Within PBE, ordered AlP₀.₂₅As₀.₇₅ [I-42m, No. 121] is found to have a volume of the unit cell (16 atoms) of 365.3 Å³.
IrPd [I4₁/amd, No. 141] was studied in SevenNet-0 (machine-learned potential), where its cell volume V equals 118.0 Å³ and its number of formula units Z equals 4.